Simulation summary

With PBEsol, we obtain for ordered MnMo0.5W0.5PtNi (space group Fmmm, No. 69) (remark: doubtful) a density of states within about 0.4 eV of the Fermi energy of 0.861 states/eV per atom, a spin polarization near the Fermi level of -13.66 %, a highest spin magnetic moment among all atomic sites of 1.820 Bohr magnetons, a MAE per atom (> 0 for easy axis) of 0.182 meV atom⁻¹, a magnetocrystalline anisotropy energy density (positive for an easy axis) of 2.260 MJ/m³ and an orbital moment m_orb of the most strongly magnetic element of 0.042 Bohr magnetons.
With r²SCAN+rVV10, we obtain for a Fm-3m Ni(111)/Pmc21 AlInN2(010) [wurtzite (10-10)] stack (remark: this method failed a lab check: work of separation) an ideal work of separation of 2.61 J m⁻².
With HSE06, we obtain for a sulfur-for-oxygen substitution (S_O) in non-crystalline HfO (atomic ratio Hf:O = 33.3:66.7) (remark: this method failed its lab check; a learned potential made the glass) a site-to-site spread (1σ) of the (+1/0) transition level above the valence band maximum of 0.38 eV and a site-to-site spread (1σ) of the (0/-1) transition level above the valence band maximum of 0.23 eV.
With r2SCAN, we obtain for Cu10Fe3Mn2S20Sn5 (space group I222, No. 23) an E(VB) − E(VB−1) in the spin channel of the valence-band maximum of 0.00 eV.
With r²SCAN+U, we obtain for Fe2Li5Mn3O10 (space group P-1, No. 2) an effective hole mass 2° away from the [110] direction of 7.5 m_e and an effective hole mass 2° away from the [1−10] direction of 12 m_e.
Calculations on BaLa2Co3O9 (space group P-1) with r²SCAN+U yield an E_hull of 37 meV atom⁻¹ and a volumetric mass density of 6.80 g/cm^3.
Calculations on BiO12Pu3Rb4 (space group I4/mmm, No. 139) with r2SCAN yield a NN Pu–O separation of 1.99 Å, a NN Bi–O separation of 2.30 Å and a NN Rb–O separation of 3.07 Å.
Calculations on the (100) surface of NbCoB2 (space group Pnma) (ending in Nb over B) with r2SCAN yield a vacuum work function of 4.15 eV.
With HSE06, we obtain for BiCu2O6P (space group Pnma, No. 62) a computed bandgap of 3.60 eV.
With HSE06 + SOC, we obtain for n-type conduction in ordered In0.5Al0.5BO3 (space group R-3, No. 148) a (S²σ/τ)_max at T = 300 K of 3.3 ×10¹⁰ W/(m K² s), a (S²σ/τ)_max at T = 600 K of 9.1 ×10¹⁰ W/(m K² s) and a (S²σ/τ)_max at T = 900 K of 16 ×10¹⁰ W/(m K² s).
Calculations on YPd2Al (space group P63/mmc) (at 9 GPa) with HSE06 yield a density of states within about 0.2 eV of the Fermi energy of 0.445 states/eV per atom.
With LAK, we obtain for ordered InP0.25Sb0.75 (space group I-42m, No. 121) a cell volume per atom of 34.5 A^3/atom.
Calculations on K2SSe2V (space group P-1, No. 2) with r²SCAN+rVV10 yield an E_hull of 2 meV atom⁻¹, a cohesive energy of 3.84 eV/atom and a volumetric mass density of 3.05 g/cm^3.
Calculations on N3Y4 (space group I4/mmm, No. 139) with r2SCAN yield an average net Bader charge per Y atom of 1.66 e and an average net Bader charge per N atom of -2.03 e.
With GFN1-xTB (tight binding), we obtain for B4InNP4 (space group R3m, No. 160) a wavenumber of the lowest-lying optical phonon at the Brillouin zone centre (negative if imaginary) of 72.10 1/cm.
With r2SCAN, we obtain for BiHgKSr (space group F-43m, No. 216) a computed bandgap of 1.06 eV.